Simulation summary

[DFT-r2SCAN] Cu1 In2 Nb1 (P4/mmm, #123): 450 nm reflectance = 46 %, 550 nm reflectance = 45 %, 633 nm reflectance = 45 %, 650 nm reflectance = 46 %
[r2SCAN+rVV10] In1 Se1 Te2 (P2_1/m, #11): 450 nm reflectance = 56 %, 550 nm reflectance = 66 %, 633 nm reflectance = 71 %, 650 nm reflectance = 71 %
[DFT-r2SCAN] In1 La2 Pd9 (Cmmm, #65): 450 nm reflectance = 56 %, 550 nm reflectance = 59 %, 633 nm reflectance = 62 %, 650 nm reflectance = 62 %
[r2SCAN+rVV10] Ge1 La4 S3 (R-3m, #166): 450 nm reflectance = 28 %, 550 nm reflectance = 28 %, 633 nm reflectance = 24 %, 650 nm reflectance = 23 %
[DFT-r2SCAN] Au4 Ga3 La2 Mg1 (P-4m2, #115): 450 nm reflectance = 41 %, 550 nm reflectance = 59 %, 633 nm reflectance = 57 %, 650 nm reflectance = 57 %
[DFT-r2SCAN] Y2MgRuC (P4/mmm): 450 nm reflectance = 51 %, 550 nm reflectance = 50 %, 633 nm reflectance = 54 %, 650 nm reflectance = 54 %
[DFT-r2SCAN] Sc5Ni2Pd (I4/mcm): 450 nm reflectance = 48 %, 550 nm reflectance = 50 %, 633 nm reflectance = 54 %, 650 nm reflectance = 54 %
[DFT-r2SCAN] SrRhZnIn (R3m): 450 nm reflectance = 59 %, 550 nm reflectance = 65 %, 633 nm reflectance = 65 %, 650 nm reflectance = 64 %
[DFT-r2SCAN] Ca3 Si4 (Immm, #71): 450 nm reflectance = 37 %, 550 nm reflectance = 28 %, 633 nm reflectance = 25 %, 650 nm reflectance = 27 %
[DFT-r2SCAN] Al1 Au3 Y4 (Pmm2, #25): 450 nm reflectance = 45 %, 550 nm reflectance = 57 %, 633 nm reflectance = 61 %, 650 nm reflectance = 61 %
[DFT-r2SCAN] Sc2RuSnC (P4/mmm): 450 nm reflectance = 46 %, 550 nm reflectance = 43 %, 633 nm reflectance = 46 %, 650 nm reflectance = 47 %
[DFT-r2SCAN] Hg3 Sn3 Th2 (Pmmm, #47): 450 nm reflectance = 57 %, 550 nm reflectance = 65 %, 633 nm reflectance = 66 %, 650 nm reflectance = 67 %